Simulation summary

We ran DFT (r2SCAN) on Cd3Mg3SSe5 (Cm) and found that its unit cell volume (24 atoms) is 646.7 Å³ and its volume per atom is 26.95 Å³.
We ran PET-OMat-S (machine-learned potential) on NaCs3BrICl2 (P4/mmm) and found that its volume of the conventional unit cell is 373.4 Å³ and its number of formula units Z is 1.
We ran HSEsol on chalcopyrite MgSiAs2 and found that its volume of the unit cell is 367.4 Å³, its number of formula units Z is 4 and its volume per atom is 22.96 Å³.
We ran DFT (r2SCAN) on BaPd2S4 (P21/m) and found that its unit-cell volume (Z = 2) is 314.6 Å³ and its volume per atom is 22.47 Å³.
We ran r2SCAN+SOC on Cr3Si-type V3Pt and found that its unit-cell volume (Z = 2) is 109.3 Å³ and its volume per atom is 13.66 Å³.
When Bi4Si3O12 (I-43d) is calculated with r2SCAN+rVV10, the cell volume is 1075 Å³, the number of formula units Z is 4 and the volume per atom is 14.14 Å³.
When HfTiO4 (Pc) is calculated with PET-OMat-S (machine-learned potential), the cell volume (12 atoms) is 132.3 Å³.
When SbGa2As3 (P3m1) is calculated with rSCAN, the cell volume V is 160.1 Å³ and the number of formula units Z is 1.
When InGa3AlNAs4 (Cm) is calculated with DFT (PBEsol), the cell volume (20 atoms) is 411.9 Å³.
When NbWMoC3 (P3m1) is calculated with DFT (PBEsol), the unit cell volume is 63.23 Å³, the number of atoms in the cell is 6 and the volume per atom is 10.54 Å³.
We ran r2SCAN+D3(BJ)-ATM+SOC on LaAg4Si2 (I4/mmm) and found that its volume of the unit cell (14 atoms) is 263.2 Å³ and its volume per atom is 18.80 Å³.
When Pb2OFCl (Cmme) is calculated with DFT (PBE), the cell volume is 440.7 Å³ and the number of formula units Z is 4.
We ran vdW-DF-cx on Li4GeS4 (Pnma) and found that its volume of the unit cell is 668.2 Å³ and its number of atoms in the cell is 36.
We ran DFT (r2SCAN) on RhPt4 (R-3m) and found that its volume of the unit cell (hexagonal axes) is 224.9 Å³ and its number of atoms in the cell is 15.
We ran DFT (PBEsol) on Rh3Zn (Pmmm) and found that its unit cell volume (4 atoms) is 53.76 Å³.
We ran DFT (r2SCAN) on Cs2NbBr2I4 (I4/mmm) and found that its unit cell volume (18 atoms) is 750.6 Å³ and its volume per atom is 41.70 Å³.
When Rb2Ge2SiO7 (P21) is calculated with r2SCAN+rVV10, the unit cell volume (Z = 2) is 377.8 Å³ and the volume per atom is 15.74 Å³.
When rock salt CaO (Fm-3m) is calculated with N12, the volume of the conventional unit cell (8 atoms) is 107.6 Å³.
When Bi2WO6 (Cmce) is calculated with DFT (PBEsol), the conventional cell volume (Z = 4) is 482.6 Å³.
When MgCdCu3Ga (P63mc) is calculated with MS0, the unit cell volume is 171.3 Å³ and the number of atoms in the cell is 12.
When YAu8Sc7S16 (R-3m) is calculated with r2SCANh, the conventional cell volume (hexagonal axes) is 2230 Å³ and the number of atoms in the cell is 96.
We ran DFT (r2SCAN) on LiCrMoCl7 (C2) and found that its cell volume V (40 atoms) is 926.8 Å³.
When ZnTiF6 (P-31c) is calculated with DFT (r2SCAN), the unit cell volume is 196.1 Å³ and the number of formula units Z is 2.
When La7Rh4Pt (Cm) is calculated with DFT (r2SCAN), the cell volume is 676.3 Å³ and the number of atoms in the cell is 24.
When Pb2TiZrO6 (P4/mmm) is calculated with DFT (PBE), the unit-cell volume is 136.5 Å³, the number of formula units Z is 1 and the volume per atom is 13.65 Å³.
We ran DFT (PBEsol) on Ag2AsO3F (C2/c) and found that its unit cell volume (Z = 8) is 783.7 Å³.
We ran DFT (r2SCAN) on Sr2NiAgAl4 (Pm) and found that its unit cell volume is 178.6 Å³, its number of atoms in the cell is 8 and its volume per atom is 22.33 Å³.
We ran DFT (r2SCAN) on Pr3AsO6 (Cc) and found that its volume of the unit cell (40 atoms) is 651.6 Å³.
We ran DFT (r2SCAN) on Ta4AlB (P4/mcc) and found that its unit-cell volume (12 atoms) is 183.7 Å³.
When Pd5Au2 (C2/c) is calculated with DFT (r2SCAN), the conventional cell volume is 440.2 Å³, the number of formula units Z is 4 and the volume per atom is 15.72 Å³.
When Ag4SF2 (P2/m) is calculated with DFT (r2SCAN), the unit cell volume is 123.6 Å³ and the number of atoms in the cell is 7.
When Ir3O8 (Cmmm) is calculated with DFT (PBE), the unit cell volume is 254.0 Å³ and the number of atoms in the cell is 22.